Task: estimate the PBEsol+DMFT result for YCo$_2$Sn [Fm$\bar{3}$m, cubic].
Answer: electronic heat capacity coefficient γ 51.28 mJ/(mol K²)

Task: estimate the PBEsol+DMFT result for Nb$_8$Mn [I4/mmm, tetragonal].
Answer: electronic heat capacity coefficient γ 30.645 mJ/(mol K²)

Q: What does PBEsol+DMFT give for TaNbSn [I4mm, tetragonal]?
A: The electronic heat capacity coefficient γ is 3.597 mJ/(mol K²).

Task: estimate the PBEsol+DMFT result for Hf$_2$NbSe$_2$Te$_4$ [P3m1, trigonal].
Answer: electronic heat capacity coefficient γ 10.584 mJ/(mol K²)

Task: estimate the PBEsol+DMFT result for NbMoCN [R3m, rhombohedral].
Answer: electronic heat capacity coefficient γ 3.964 mJ/(mol K²)

Q: What does PBEsol+DMFT give for RuW3O8 [Immm]?
A: The electronic heat capacity coefficient γ is 17.41 mJ/(mol K²).

Task: estimate the PBEsol+DMFT result for LiRhCo$_2$C [P4/mmm, tetragonal].
Answer: electronic heat capacity coefficient γ 57.05 mJ/(mol K²)

Q: What does PBEsol+DMFT give for MnAl [P4/mmm] (at 5 GPa)?
A: The electronic heat capacity coefficient γ is 41.78 mJ/(mol K²).

Q: What does PBEsol+DMFT give for W$_2$Ti [Cmcm, orthorhombic]?
A: The electronic heat capacity coefficient γ is 6.132 mJ/(mol K²).

Q: What does PBEsol+DMFT give for CoPtCu$_{10}$ [C2/m, monoclinic] (external pressure of 3 GPa)?
A: The electronic heat capacity coefficient γ is 47.30 mJ/(mol K²).

Q: What does PBEsol+DMFT give for TiNbO$_4$ [Cmmm, orthorhombic]?
A: The electronic heat capacity coefficient γ is 9.138 mJ/(mol K²).

Q: What does PBEsol+DMFT give for TaCo$_3$S$_4$ [P$\bar{4}$3m, cubic] (using the VCo$_3$S$_4$ cell parameters)?
A: The electronic heat capacity coefficient γ is 22.272 mJ/(mol K²).